The (100) surface of GaTaF6 (Fm-3m) (ending in F over GaTaF4, from the bulk band edges) was studied in HSE, where its surface EA equals 2.87 eV.
Within r²SCAN, intermetallic Sr₆ZnIn₅ (Cmmm, No. 65) is found to have an elastic constant C11 of 63.3 GPa, an elastic constant C12 of 4.2 GPa, an elastic constant C13 of 23.0 GPa, an elastic constant C22 of 65.0 GPa, an elastic constant C23 of 22.1 GPa and an elastic constant C33 of 46.7 GPa.
The (1 1 0) surface of chalcopyrite MgSnP₂ was studied in r²SCAN+rVV10, where its E_surf equals 0.91 J/m².
Within GGA-PBEsol, intermetallic TaNi₇ (C2/m, No. 12) (spin-paired calculation) is found to have a density of states within about 0.4 eV of the Fermi energy of 1.427 states/eV per atom and an E − E(FM start) of 0.00 meV per Ni atom.
B1 magnesium oxide was studied in r²SCAN, where its density equals 3.63 g/cm^3, its formation energy with respect to competing phases equals -1584 meV atom⁻¹ and its cohesive energy equals 5.26 eV/atom. When it is measured, the density is 3.58 g/cm³ (Irtran 5) and the cohesive energy is 242 kcal/mol, or 5.25 eV per atom (heat of vaporization).
2H delafossite copper aluminum oxide was studied in GGA-PBEsol, where its lowest zone-center optical phonon frequency (negative if imaginary) equals 74.59 1/cm, its lattice thermal conductivity (κxx + κyy + κzz)/3 at 300 K equals 61.37 W/(m·K), its lattice thermal conductivity perpendicular to the c axis at 300 K equals 53.74 W/(m·K), its lattice contribution to the c-axis thermal conductivity at 300 K equals 76.63 W/(m·K) and its mean phonon thermal conductivity κph at 300 K, excluding phonon-isotope scattering equals 62.25 W/(m·K). In experiments on CuAlO2 (delafossite, R-3m), the thermal conductivity is 3.5 W/(m K) (298 K, bulk material) and the thermal conductivity is 3.5 W/(m K) (298 K).
Within HSE, nickel indium hafnium sulfide (NiInHfS₃) (P1̄, No. 2) is found to have a largest magnitude of the magnetisation integrated over one Ni-centred atomic sphere of 0.90 Bohr magnetons.
The (0 0 1) surface of Hf₆C₅O (C2/m, No. 12) (terminated by a half-occupied layer of C₂O over 3 Hf) was studied in r²SCAN, where its E_surf equals 3.12 J/m².